Calculated properties

Q: What does PET-MAD-S 1.6 (machine-learned potential) give for SnPb4C3Ge2 (space group P3m1)?
A: The cell volume (10 atoms) is 225.3 Å³.

Task: estimate the MACE-MPA-0 (machine-learned potential) result for CoFe₂ (space group Cmmm, no. 65).
Answer: cell volume (12 atoms) 140.6 Å³

Task: estimate the LDA result for InRb₂H₅ (space group P4/mmm, no. 123).
Answer: volume of the unit cell (8 atoms) 143.4 Å³

Q: What does r²SCAN+rVV10 give for ScMnLiS₃ (space group P6₃22, no. 182)?
A: The cell volume V is 209.4 Å³ and the number of atoms in the cell is 12.

Q: What does SevenNet-l3i5 (machine-learned potential) give for Cu₂HOI (space group Pnma, no. 62) (remark: doubtful: it relaxed to a cell whose proportions differ from the given one's by over 8%)?
A: The cell volume V (Z = 4) is 359.8 Å³ and the volume per atom is 17.99 Å³.

Task: estimate the r²SCAN+D3(BJ) result for V₃NbPt₄ (space group I4/mmm, no. 139).
Answer: unit cell volume 229.8 Å³ and number of formula units Z 2

Q: What does PBEsol give for Co3Zn2Al (space group I4/mmm)?
A: The volume of the unit cell (24 atoms) is 270.8 Å³ and the volume per atom is 11.28 Å³.

Q: What does r²SCAN+rVV10 give for SrTh5Sb3 (space group Pm)?
A: The unit cell volume (Z = 1) is 283.9 Å³.

Task: estimate the r2SCAN result for Sn₂InAuNi₈ (space group P3m1, no. 156).
Answer: conventional cell volume (12 atoms) 161.3 Å³

Q: What does r2SCAN give for Rb₂U₃O₂₀I₄ (space group P1̄, no. 2)?
A: The unit-cell volume (Z = 1) is 502.0 Å³.

Q: What does HSE06 give for Sn₃Ag₄Ba₂Ge (space group Amm2, no. 38)?
A: The volume of the unit cell (20 atoms) is 523.0 Å³.

Q: What does HSE06 give for NaKO (space group C2/c, no. 15)?
A: The unit cell volume is 456.2 Å³ and the number of atoms in the cell is 24.

Q: What does MS-B86bl give for Al₃NiMo₂ (space group R3̄m, no. 166)?
A: The volume of the conventional unit cell (hexagonal axes) is 249.0 Å³ and the number of formula units Z is 3.

Task: estimate the PBEsol+D3 result for Li2Mg2SbP (space group P4mm).
Answer: conventional cell volume 123.9 Å³ and number of atoms in the cell 6

Task: estimate the MACE-MPA-0 (machine-learned potential) result for Ba₃GeS₄ (space group Pm3̄m, no. 221).
Answer: volume of the conventional unit cell 247.4 Å³ and number of formula units Z 1

Q: What does PBEsol give for NiPrB₂ (space group Amm2, no. 38) (remark: not the ground state)?
A: The cell volume V is 109.8 Å³ and the number of formula units Z is 2.